MS-B86bl predicts that Sr(U) in Ir2USi2 (I4/mmm) (sublattice concentration 1/6) (remark: doubtful: it includes the strain energy of another functional's geometry) has a substitution energy of 0.1 eV.

r2SCAN gives Pd2Y2Ca (P4/mbm) an interband ε2 (3 eV) of 7.2 and an interband ε2 (5 eV) of 5.9.

r2SCAN gives AuKH2F8 (C2/m) a nearest neighbours (H–F) of 0.95 Å, a nearest neighbours (Au–F) of 1.91 Å and a nearest neighbours (K–F) of 2.74 Å.

PBEsol predicts that W2Ta2HfB4C3 (P-6m2) has a bulk modulus of 331 GPa.

r2SCAN gives Ta3VMo (C2/m) a net magnetic moment of 0.0 μB per atom.

r²SCAN+rVV10 with HSE06 band edges predicts that a BaSiO3(001)/ZnTe(110) heterostructure has a valence offset (film less substrate) of -2.74 eV and a conduction offset (film less substrate) of 1.69 eV.

r2SCAN gives CrCa4N4 (P-1) an energy above hull of 45 meV/atom, a cohesive energy of 4.49 eV/atom and a density of 3.29 g/cm³.

r2SCAN gives Ga2Cu5Ir (Pbam) a colour CIELAB (L*) of 82, a colour CIELAB (a*) of 0.00, a colour CIELAB (b*) of 6 and a colour CIELAB (C*) of 6.

r2SCAN predicts that Y2C3N6 (C2/m) has a static dielectric constant of 11.

r²SCAN+rVV10 predicts that NpLiCsBr6 (P-31c) has a nearest neighbours (Li–Br) of 2.74 Å, a nearest neighbours (Np–Br) of 2.77 Å and a nearest neighbours (Cs–Br) of 3.56 Å.

r²SCAN+rVV10 gives the (001) facet of Sn3Te2S (Immm) (Te-terminated, with Sn beneath) a work function of 4.2 eV.

r²SCAN + SOC predicts that hole transport in NbAgTeO6 (P-31c) (remark: The undoped crystal's own electrons and holes change the coefficient by 10 μV/K or more up to 10¹⁸ per cm³ at 600 K and up to 10¹⁹ at 900 K, and the second set's often at heavier doping and lower temperature too. Those values, of which some even have their sign reversed, hang on the gap, and on giving electrons and holes the same relaxation time. r2SCAN usually makes a gap too narrow. HSE06 gives these bands a gap of 1.99 eV) has a highest power factor over relaxation time (300 K) of 15 ×10¹⁰ W/(m K² s), a highest power factor over relaxation time (600 K) of 23 ×10¹⁰ W/(m K² s) and a highest power factor over relaxation time (900 K) of 24 ×10¹⁰ W/(m K² s).